First-principles data

Task: estimate the DFT-HSE06 result for triclinic ZnInCl3 in P1, #1.
Answer: calculated least direct gap 4.15 eV and calculated band gap with spin-orbit coupling 4.06 eV

Q: What does r²SCAN with HSE06 band edges give for Nb_Mo in tetragonal yttrium molybdate in P-421m, #113 (site multiplicity 4, Wyckoff letter e, coordinates 0.21 0.71 0.64)?
A: The transition level above valence band (0/-1) is 1.62 eV and the transition level below conduction band (0/-1) is 3.40 eV.

Q: What does DFT-r2SCAN give for the Cu_Sc + Sc_Cu antisite pair in delafossite copper scandium oxide in R-3m, #166 (charge: 0) (remark: ends as another defect, in which an exchanged atom lies far from the site that it was given)?
A: The energy to exchange two nearby atoms is 4.06 eV.

Q: What does r²SCAN+rVV10 with HSE06 band edges give for cubic KMgF3(110) grown on pyrochlore-type La2Zr2O7(110)?
A: The valence offset (film less substrate) is -3.62 eV and the conduction offset (film less substrate) is 0.631 eV.